Calculated properties

* Mg2SrAs2 [P-3m1, no. 164]: GW (G0W0@PBEsol) calculated smallest direct gap 2.353 eV
* RhRuTi4 [P4/mmm, no. 123]: HSE06 hybrid DFT density of states within about 0.2 eV of the Fermi level 0.478 states/eV per atom
* Na2KBN2 [I4/mmm, no. 139], conduction electrons: r²SCAN+SOC Seebeck coefficient at 600 K (doping 1e+18 per cm³) -480 μV/K, Seebeck coefficient at 600 K (doping 1e+19 per cm³) -285 μV/K, Seebeck coefficient at 600 K (doping 1e+20 per cm³) -114 μV/K
* Ni3Sn-type Al3La: r2SCAN meta-GGA quadrupole coupling size (Al) 0.791 MHz, highest NQR line (Al) 0.229 MHz
* ZnPt2La [Pmmn, no. 59]: r2SCAN meta-GGA volume 21 Å³/atom
* ordered Si2Se2.5S0.5 [C2/m, no. 12]: r²SCAN-L (remark: doubtful: it includes the strain energy of another functional's geometry) formation energy -0.1 eV/atom
* InFe4Y4 [C2/m, no. 12]: r2SCAN meta-GGA nearest neighbours (Fe–Fe) 2.32 Å, nearest neighbours (Fe–In) 2.72 Å, nearest neighbours (Y–Fe) 2.99 Å
* Nb3LiO8 [C2/c, no. 15], conduction electrons: HSE06+SOC Seebeck coefficient at 300 K (doping 1e+18 per cm³) -613 μV/K, Seebeck coefficient at 300 K (doping 1e+19 per cm³) -415 μV/K, Seebeck coefficient at 300 K (doping 1e+20 per cm³) -223 μV/K, Seebeck coefficient at 300 K (doping 1e+21 per cm³) -67 μV/K
* BaAs2(010) surface [Pc, no. 7]: r2SCAN meta-GGA surface ionization energy 4.2 eV
* ScB4 [P4/mbm]: r2SCAN meta-GGA electron phonon coupling lambda 0.35, three lowest branches share of lambda 24 %, superconducting temperature 0.14 K, superconducting temperature anisotropic 0.13 K, superconducting temperature by McMillan's formula 0.16 K, superconducting temperature by Allen and Dynes formula 0.16 K
* PdDy2BaO5 [P4/mbm, no. 127], potassium at the barium position (K_Ba): r²SCAN with HSE06 band edges (remark: further charges may be stable) emission width at 300 K (electron capture at charge 0) 0.53 eV
* CuTiP2O8 [P2_1/m, no. 11]: r2SCAN meta-GGA net magnetic moment 0.0 μB/atom
* trigonal Si3N4(10-10) covered by cubic La2O3(110): r²SCAN+rVV10 with HSE06 band edges valence offset (film less substrate) -1.38 eV, conduction offset (film less substrate) -2.62 eV
* junction between β-Ga2O3 and β-Al1.25In0.25Ga0.5O3 (substrate: β-Al1.25In0.25Ga0.5O3(010)): a dielectric-dependent hybrid+SOC (remark: this method failed a lab check: barrier for holes) hole barrier from the first layer into the second 0.133 eV
* CuSrF4 [Cmc2_1, no. 36]: r²SCAN shifted to the HSE06 gap refractive index at long wavelengths 1.51, electronic permittivity 2.29, refractive index at 589 nm 1.53, birefringence at long wavelengths 0.098, birefringence at 589 nm 0.112, Abbe number 46
* CdHgZn2S4 [Cm], +0.75% uniaxial strain along [010]: PBEsol+D3(BJ) calculated band gap 0.9 eV
* YCuS2(100) covered by InAs(100): r²SCAN+rVV10 with HSE06 band edges valence offset (film less substrate) 1.06 eV, conduction offset (film less substrate) -1.30 eV
* InN3O9 [Cc, no. 9]: r²SCAN+SOC valence spin splitting 0.00 meV, conduction spin splitting 0.00 meV
* Bi4InSe7 [P-3m1]: r²SCAN+rVV10 (remark: has imaginary modes; without LO-TO splitting) highest zone-center phonon frequency 181 cm-1
* NaCl-type TbTe: HSE06 hybrid DFT largest spin moment on one atom 5.979 μB
* CdAc3K4O8 [C2/m, no. 12]: HSE06 hybrid DFT calculated band gap 0.1 eV
* Zr2AgS4 [Fd-3m, no. 227]: r2SCAN meta-GGA states at the Fermi level 0.51 per eV per atom
* CaCu4Al [Cmmm]: r2SCAN meta-GGA mean Bader charge (Ca) 1.38 e, mean Bader charge (Cu) -0.66 e, mean Bader charge (Al) 1.24 e
* Al6Fe [Cmcm, no. 63], hydrogen interstitial (H_i): r2SCAN meta-GGA (remark: in a cell of 14 atoms) binding energy of one added H atom -0.59 eV, volume that one added H atom takes up 2.5 Å³